Computed values

tetragonal Lu$_{2}$Ge$_{2}$O$_{7}$ by DFT (r2SCAN) (remark: without LO-TO splitting) => highest zone-center phonon 901 cm⁻¹
BaPdAs$_{2}$ in Cmcm by DFT (r2SCAN) => permittivity at 633 nm (ε1) -1.7, permittivity at 633 nm (ε2) 9.4